Within PBEsol+DMFT, alpha-NbPd3 ((110)-plane biaxial strain: -3%) is found to have a Sommerfeld coefficient γ of 5.100 mJ/(mol K²).

ZrFeGa5 (P4/mmm) was studied in PBEsol+DMFT, where its Sommerfeld coefficient γ equals 6.972 mJ/(mol K²).

Within PBEsol+DMFT, Ni2In (Fd-3m) is found to have a Sommerfeld coefficient γ of 17.349 mJ/(mol K²).

Hf2V2N3 (Imm2) was studied in PBEsol+DMFT, where its Sommerfeld coefficient γ equals 18.886 mJ/(mol K²).

Within PBEsol+DMFT, MgTi2Ir3 (P4/mmm) is found to have a Sommerfeld coefficient γ of 8.340 mJ/(mol K²).

delta1-molybdenum mononitride (MoN) was studied in PBEsol+DMFT, where its Sommerfeld coefficient γ equals 3.032 mJ/(mol K²).

Within PBEsol+DMFT, VMoSi3Ge (Cm) is found to have a Sommerfeld coefficient γ of 6.006 mJ/(mol K²).

Within PBEsol+DMFT, Ti3Se2Te4 (P-3m1) is found to have a Sommerfeld coefficient γ of 11.682 mJ/(mol K²).